Calculated properties

## Na2ThPuN4 [P2/m]
r²SCAN results
formation energy: -0.99 eV atom⁻¹

## LaCo4 [I4/mmm]
r²SCAN+SOC results
orbital contribution to the La magnetic moment with spins oriented along the a axis: -0.010 μB

## half-Heusler YNiBi [F-43m]
r²SCAN results
binding energy Eb of the Frohlich hole polaron: 2 meV
Fröhlich polaron binding energy Ep (electron): 4 meV

## beta-GaAgO₂, substitutional Zn on the Ga site, 1/8 substitution
AM05 results
remark: doubtful
net μ_spin per cell: 0.000 μB
max. atomic spin moment ms: 0.000 μB

## BeNaAs [P6̄m2, hexagonal]
PET-OMat-S+D3(BJ) (machine-learned potential) results
formation energy: -0.35 eV atom⁻¹

## CeKSiS₄ [P2₁/m, monoclinic]
r²SCAN+rVV10 results
linear pressure coefficient of Eg: -19.5 meV/GPa
calculated ∂Eg/∂(ln V): 0.55 eV
calculated rate of change of the minimum vertical gap with the natural logarithm of volume: 0.56 eV
fractional change in magnetic moment per fractional change in volume: 0.04
bulk modulus B: 27.9 GPa

## MoZr₂Ge₆ [C222, orthorhombic]
r²SCAN results
Zr 4d PDOS at EF (states/eV/Zr atom): 0.40
Mo 4d PDOS at EF (states/eV/Mo atom): 0.63
Ge 4s PDOS at EF (states/eV/Ge atom): 0.016
Ge 4p PDOS at EF (states/eV/Ge atom): 0.095

## Cr₂P₂O₇ [C2/m, monoclinic]
r²SCAN+U results
calculated bandgap energy: 2.25 eV

## Ti₅Te₄ [I4/m, tetragonal], Te 3d level, reference: NiTe2, in space group 164
r²SCAN results
core-level binding energy referenced to the Fermi level: 572.91 eV
XPS chemical shift: 0.29 eV
initial-state contribution to the core-level shift: -0.35 eV
final-state relaxation component of ΔBE: 0.65 eV

## GaIn₄N₅(010) slab [Cmc2₁, orthorhombic]
r²SCAN results
surface energy: 1.48 J m-2

## Ti₄SiN₂ [Cmcm, orthorhombic]
r²SCAN results
Drude plasma energy: 3.0 eV
root mean square electron velocity on the Fermi surface: 0.29 ×10⁶ m/s
DOS at EF summed over both spin channels: 0.50 per eV per atom
λe-ph: 0.40
transport electron-phonon coupling constant: 0.42
median phonon energy weighted by α_tr²F(ω)/ω: 29 meV

## a-AsTeSe (atomic ratio As:Te:Se = 40:34:26)
r²SCAN+rVV10 results
remark: a learned potential made the glass; its conductivities tend to be high
300 K min. thermal conductivity (Cahill-Pohl): 0.24 W m⁻¹ K⁻¹
Cahill-Pohl lower limit to the thermal conductivity at high T: 0.25 W m⁻¹ K⁻¹
longitudinal elastic wave speed: 2.14 km s⁻¹
shear sound velocity: 1.11 km s⁻¹

## GaHgAgBr₄ [I4̄, tetragonal]
HSE results
calculated bandgap energy: 2.36 eV

## Fm-3m ScB12(110) on I-43d Th3Sb4(110)
r²SCAN+rVV10 results
remark: this method failed a lab check: work of separation
work of separation W_sep: 2.48 J m-2

## CoZrH₃ [Cmcm, orthorhombic]
r²SCAN results
product of resistivity and electron mean free path along the least favourable axis: 50.8 ×10⁻¹⁶ Ω m²

## Cu₄YAs₂ [P4₂/mnm, tetragonal]
r²SCAN results
electric field gradient Vzz at Y: -0.84 ×10²¹ V/m²
quadrupole asymmetry parameter for yttrium: 0.58
electric field gradient Vzz at Cu: 0.49 ×10²¹ V/m²
quadrupole asymmetry parameter for copper: 0.09
Cu NQCC (absolute value): 2.61 MHz
maximum copper nuclear quadrupole resonance (NQR) frequency: 1.31 MHz